Calculations on AuAg2Mn (Pmm2) with DFT (r2SCAN) yield a plasma frequency of 5.67 eV, a root-mean-square Fermi velocity of 7.79 ×10⁵ m/s, an electrical resistivity times electron MFP of 12.5 ×10⁻¹⁶ Ω m², a lowest free-carrier plasma energy of 5.30 eV, a plasma frequency along the direction where it is highest of 5.99 eV and a resistivity × MFP along the best axis of 11.1 ×10⁻¹⁶ Ω m². Calculations on AgLaSrTe3 (Pnma) with r²SCAN+rVV10 yield an average Ag Bader charge of -0.04 e, an average Sr Bader charge of 1.50 e, an average La Bader charge of 1.74 e and an average Te Bader charge of -1.07 e. Calculations on holes in AuTe2I (Pmma) with HSE06+SOC yield a peak thermoelectric power factor per relaxation time at 600 K of 6.4 ×10¹⁰ W/(m K² s) and a peak thermoelectric power factor per relaxation time at 900 K of 14 ×10¹⁰ W/(m K² s). With r²SCAN+rVV10, we obtain for the Sn2TeSe (01-15) surface (R3m) (terminated by a half layer of SnTe, with Sn beneath) a work function Φ of 3.92 eV. Calculations on TaK3F8 (P6_3mc) with DFT (r2SCAN) yield a phonon cutoff frequency of 635 cm^-1, an average phonon wavenumber of 248 cm^-1, a Debye characteristic temperature from the first moment of the phonon spectrum of 475 K, a largest frequency gap in the phonon band structure of 66 cm^-1, a phonon zero-point energy E_ZP of 46.1 meV atom⁻¹ and a c_v at 298 K of 0.573 J g⁻¹ K⁻¹. With r²SCAN+rVV10, we obtain for NpCuFrTe3 (Cmcm) a magnitude of the Np spin magnetic moment with spin-orbit coupling of 3.26 Bohr magnetons. Calculations on half-Heusler BiAuCa with r²SCAN+rVV10 yield a modulus of rigidity (G) of 28.9 GPa, a Young's modulus of elasticity of 74.9 GPa, a negative ratio of transverse to axial strain of 0.30, a ρ of 9.15 g cm⁻³, a bulk modulus under hydrostatic loading of 61.1 GPa and a universal anisotropy of 0.05. Calculations on ScLi3F6 (P-3c1) with DFT (r2SCAN) yield an atomic volume of 10.3 Å³/atom. Calculations on Ta4SrBaO12 (P2/m) with SOGGA yield a bulk modulus of 131 GPa. Calculations on Cu4Ni5Rh (P4/mmm) with PET-OMat-S (machine-learned potential) yield a bulk modulus of 182 GPa. Calculations on Al2Cu2Pt3Ag (Fmmm) with DFT (r2SCAN) yield an E_f of -0.56 eV/atom. Calculations on rocksalt PbTe (at 300 kelvin) with r²SCAN+rVV10 yield a median phonon mean free path for heat conduction of 5.0 nm, a thermal-conductivity-weighted median phonon group velocity of 1.5 km s⁻¹ and a τ_median of heat-conducting phonons of 3.2 ps. Calculations on Ga5P3Se2S (Pmm2) (at 300 kelvin) with DFT (r2SCAN) yield a lattice thermal conductivity along the a axis within a single 100 nm grain of 12 W/(m K), a phonon thermal conductivity in the b direction inside one 100 nm grain of 4.6 W/(m K) and a lattice thermal conductivity along the c axis within a single 100 nm grain of 5.5 W/(m K). With mBJ, we obtain for PtHfCa4O8 (P2/m) a 50th-percentile optical transition energy of 9.266 eV. Calculations on a-Sb49Te51 with r²SCAN+rVV10 (remark: a learned potential made the glass; this method failed its lab check; its conductivities tend to be low) yield a thermal conductivity at 600 K from Allen-Feldman theory of 0.167 W/(m K). With DFT (r2SCAN), we obtain for Zn6Au5 (Immm) an unscreened plasma energy of the conduction electrons of 7.17 eV, a smallest eigenvalue of the unscreened plasma frequency tensor of 6.90 eV, a plasmonic FOM (−Re ε/Im ε) at 633 nm of 1.4, an absorptance averaged over the solar spectrum in the opaque limit of 21 %, a VLT (10 nm film) of 30 % and a width of the hyperbolic region of 0.00 eV.